{"formula": "CaZnFe(AsO4)2(O2)", "sg": "P-1", "xc": "r2SCAN+U", "bulk modulus [GPa]": 63.1}
{"formula": "BaGaON", "sg": "Pca21", "xc": "r2SCAN", "bulk modulus [GPa]": 92.3}
{"formula": "Ca2Bi2O2S3", "sg": "C2/m", "xc": "r2SCAN", "bulk modulus [GPa]": 41.6}
{"formula": "ordered Sc0.5Al0.5N", "sg": "Pmc2_1", "xc": "r2SCAN", "bulk modulus [GPa]": 143}
{"formula": "disilver sulfide (Ag2S)", "sg": "Cmcm", "xc": "r2SCAN", "bulk modulus [GPa]": 24.6}
{"formula": "GaGe2Sb", "sg": "I-42d", "xc": "r2SCAN+rVV10", "bulk modulus [GPa]": 59.7}
{"formula": "Sc5Ni2Cu", "sg": "I4/mcm", "xc": "r2SCAN", "bulk modulus [GPa]": 75.9}
{"formula": "NbRuB3", "sg": "Cmcm", "xc": "r2SCAN", "bulk modulus [GPa]": 296}
{"formula": "MgZr2Zn", "sg": "P4mm", "xc": "r2SCAN", "bulk modulus [GPa]": 75.1}
{"formula": "Ba2AuInO4", "sg": "P4/mmm", "xc": "r2SCAN", "bulk modulus [GPa]": 94.3}
{"formula": "Cu2AlBSe4", "sg": "I-4", "xc": "r2SCAN", "bulk modulus [GPa]": 83.1}
{"formula": "RhSn4S8", "sg": "R-3m", "xc": "r2SCAN", "bulk modulus [GPa]": 56.6}
{"formula": "Y2Ni2Te", "sg": "P-6m2", "xc": "r2SCAN", "bulk modulus [GPa]": 83.0}
{"formula": "Ba3Al2Bi4", "sg": "C2/c", "xc": "r2SCAN+rVV10", "bulk modulus [GPa]": 31.7}
{"formula": "La5CuIn4", "sg": "P4/mmm", "xc": "r2SCAN", "bulk modulus [GPa]": 49.1}
{"formula": "Gd2S3-type scandium sesquioxide", "xc": "r2SCAN", "bulk modulus [GPa]": 175, "measured": "Sc2O3 (Ia-3): bulk modulus 154 GPa"}
{"formula": "CaBiF5", "sg": "C2/c", "xc": "r2SCAN", "bulk modulus [GPa]": 51.7}